crystal	symmetry	case	method	remark	result
Cu<sub>3</sub>AlS<sub>4</sub>	I-42m	-	DFT (LDA)	-	electronic DOS in a window of about ±0.2 eV centered on the Fermi energy 0.687 states/eV per atom
TlNdSe<sub>2</sub>	R-3m	at 300 K	r2SCAN+rVV10	-	frequency at 50% cumulative lattice thermal conductivity 36 cm-1; frequency at 90% cumulative lattice thermal conductivity 141 cm-1
a-Al<sub>0.73</sub>Hf<sub>0.27</sub>O<sub>1.251</sub>N<sub>0.256</sub>	-	-	r2SCAN+rVV10	a learned potential made the glass; this method failed its lab check; its conductivities tend to be low	Allen–Feldman κ at 100 K 0.386 W m-1 K-1; Allen–Feldman κ at 150 K 0.605 W m-1 K-1; Allen–Feldman κ at 200 K 0.780 W m-1 K-1; Allen–Feldman κ at 250 K 0.913 W m-1 K-1; Allen–Feldman κ at 400 K 1.14 W m-1 K-1; Allen–Feldman κ at 500 K 1.22 W m-1 K-1
VAg<sub>2</sub>As<sub>2</sub>	C2/m	-	r2SCAN+rVV10	-	crystal density 8.06 g/cm³; energy relative to the most stable decomposition products 227 meV/atom; crystal binding energy relative to isolated atoms 3.53 eV atom⁻¹; DOS at the Fermi level 0.36 per eV per atom
cubic LaNi<sub>2</sub> (100)/orthorhombic Gd<sub>3</sub>NbO<sub>7</sub> (010)	-	-	r2SCAN+rVV10	-	shortest interatomic distance across the interface 2.26 Å; interfacial dipole -0.71 eV
ScSbSe<sub>3</sub>	P2<sub>1</sub>/m	antisite Sb on the Sc sublattice (Sb<sub>Sc</sub>), in the growth that favours it most	r2SCAN+rVV10 with HSE06 band edges	further charges may be stable	formation energy with the Fermi level at midgap 0.03 eV
face-centered cubic Pd (110) deposited on orthorhombic Ag<sub>3</sub>AsS<sub>4</sub> (010)	-	-	r2SCAN+rVV10 with HSE06 band edges	this method failed a lab check: a barrier's change between two metals on one substrate	Schottky barrier to the conduction band 0.769 eV; Schottky barrier to the valence band 0.819 eV
Y<sub>2</sub>Pt<sub>4</sub>AlSi<sub>3</sub>	P-4m2	-	DFT (r2SCAN)	-	density of states at the Fermi level 0.49 per eV per atom